ordered CoSi₀.₅Ge₀.₅ in C2/m, #12, superlattice with 2/2 periodicity by HSE06 -> electronic DOS in a window of about ±0.4 eV centered on the Fermi energy 0.327 states/eV per atom
Hf₄MgNi₆Ti in Imm2, #44, +0.5% biaxial strain parallel to (001) by vdW-DF2 -> electronic DOS in a window of about ±0.4 eV centered on the Fermi energy 0.819 states/eV per atom
SnV₃ in P4/mmm, #123, neutral vanadium monovacancy (site 1 of 2), supercell size: 32 atoms by HSE06 -> electronic DOS in a window of about ±0.4 eV centered on the Fermi energy 0.623 states/eV per atom
PtPd3Ga4 in R3, Al substituting for Ga (next to 6 Ga, 6 Pd and 1 Pt), 1 in 16 by HSE06 -> electronic DOS in a window of about ±0.4 eV centered on the Fermi energy 0.213 states/eV per atom
GeSiTiZr in Pmmm, #47, superlattice with 1/1 periodicity by WC -> electronic DOS in a window of about ±0.4 eV centered on the Fermi energy 0.582 states/eV per atom
C10H6Br2AgI4N2 in P-1, at 2 GPa by rVV10 (remark: doubtful: the average over energy may be far from the value at the Fermi level itself, and can even change the other way) -> electronic DOS in a window of about ±0.4 eV centered on the Fermi energy 0.132 states/eV per atom
AlOTi₂ in P6₃/mmc, #194, neutral O monovacancy, supercell size: 32 atoms by HSE06 -> electronic DOS in a window of about ±0.4 eV centered on the Fermi energy 0.429 states/eV per atom
NiRhZn₂ in Fm-3m, #225, neutral Rh monovacancy, supercell size: 32 atoms by r2SCAN -> electronic DOS in a window of about ±0.4 eV centered on the Fermi energy 0.358 states/eV per atom
La₃Ni₈Sn in Cm, #8, neutral Ni monovacancy (site 4 of 4), supercell size: 36 atoms by r2SCAN -> electronic DOS in a window of about ±0.4 eV centered on the Fermi energy 0.714 states/eV per atom
Cd2SnPbBi4 in I-4 by MS-B86bl -> electronic DOS in a window of about ±0.4 eV centered on the Fermi energy 0.233 states/eV per atom, mixing energy relative to CdSnBi₂ and CdPbBi₂ in the I-42d structure -0.351 meV atom⁻¹
Mn3Pt5 in P2/m, +1% biaxial strain in the (001) plane by HSE06 -> electronic DOS in a window of about ±0.4 eV centered on the Fermi energy 0.362 states/eV per atom, max. atomic spin moment ms 4.321 μB
AuInSn in Pmn2₁, #31 by HSE06 -> electronic DOS in a window of about ±0.4 eV centered on the Fermi energy 0.304 states/eV per atom
AlCa₃Ir₆Nb₃Zn₂ in F222, #22 by r2SCAN-L -> electronic DOS in a window of about ±0.4 eV centered on the Fermi energy 0.606 states/eV per atom
Nb4TeS in Imma by OFR2 -> electronic DOS in a window of about ±0.4 eV centered on the Fermi energy 0.620 states/eV per atom
C₄V₃Zr in R-3m, #166 by LDA -> electronic DOS in a window of about ±0.4 eV centered on the Fermi energy 0.488 states/eV per atom
As₂NRu₂Sr₂ in C2/m, #12, P on the As site, substituted fraction x = 1/8 by r2SCAN+SOC -> electronic DOS in a window of about ±0.4 eV centered on the Fermi energy 0.472 states/eV per atom
CoRuNi2Si2 in Pmn21 by PBEsol+SOC -> electronic DOS in a window of about ±0.4 eV centered on the Fermi energy 0.831 states/eV per atom, max. atomic spin moment ms 0.757 μB, magnitude of the largest atomic orbital magnetic moment 0.041 μB
BiIn₄Te₃ in I4/mmm, #139, neutral In monovacancy (next to 1 Bi and 5 Te), supercell size: 32 atoms by HSE06 -> electronic DOS in a window of about ±0.4 eV centered on the Fermi energy 0.283 states/eV per atom
Al₃Ga₃N₄P₂ in P3m1, #156 by LDA -> electronic DOS in a window of about ±0.4 eV centered on the Fermi energy 0.063 states/eV per atom
Al₄Cd₃Ir₄MgRh₄ in P-43m, #215 by PBEsol (remark: doubtful) -> electronic DOS in a window of about ±0.4 eV centered on the Fermi energy 0.375 states/eV per atom
ZnIn2 in Fm-3m, neutral Zn-on-In antisite, 24-atom cell by HSE06 (remark: doubtful) -> electronic DOS in a window of about ±0.4 eV centered on the Fermi energy 0.305 states/eV per atom
Pb4Fe3O8Cl in P4/mmm, at 12 GPa by r2SCAN (remark: doubtful: the average over energy may be far from the value at the Fermi level itself, and can even change the other way) -> electronic DOS in a window of about ±0.4 eV centered on the Fermi energy 0.231 states/eV per atom
CePd₂Zn₃ in P6/mmm, #191 by PBEsol -> electronic DOS in a window of about ±0.4 eV centered on the Fermi energy 1.771 states/eV per atom, spin polarization around the Fermi energy 44.64 %, max. atomic spin moment ms 0.668 μB
InLiPd₄ in F-43m, #216 by TM -> electronic DOS in a window of about ±0.4 eV centered on the Fermi energy 0.617 states/eV per atom
MgScRhPt in F-43m by r2SCAN (remark: doubtful) -> electronic DOS in a window of about ±0.4 eV centered on the Fermi energy 0.374 states/eV per atom
Cd₂CsRbSb₂ in P4mm, #99, Te on the Sb site (site 1 of 2), substituted fraction x = 1/8 by TM -> electronic DOS in a window of about ±0.4 eV centered on the Fermi energy 0.111 states/eV per atom
Ba3MgY3Se8 in R-3m, Br substituting for Se (6-fold site), 1 in 16 by HSE12s -> electronic DOS in a window of about ±0.4 eV centered on the Fermi energy 0.228 states/eV per atom
NiS₆Ta₃ in P6₃22, #182 by PBEsol -> electronic DOS in a window of about ±0.4 eV centered on the Fermi energy 0.509 states/eV per atom, spin polarization around the Fermi energy 0.32 %, max. atomic spin moment ms 0.678 μB
Fe₂Pt in I4₁/amd, #141 by PBEsol -> electronic DOS in a window of about ±0.4 eV centered on the Fermi energy 1.083 states/eV per atom, spin polarization around the Fermi energy -32.84 %, max. atomic spin moment ms 2.752 μB
Ti2NbCN2 in I4/mmm, neutral Ti vacancy, 30-atom cell by HSEsol -> electronic DOS in a window of about ±0.4 eV centered on the Fermi energy 0.222 states/eV per atom
Bi₂InTe₄ in Pbam, #55 by HSE06 -> electronic DOS in a window of about ±0.4 eV centered on the Fermi energy 0.298 states/eV per atom
AlPd₂Pt in I4/mcm, #140 by HISS -> electronic DOS in a window of about ±0.4 eV centered on the Fermi energy 0.391 states/eV per atom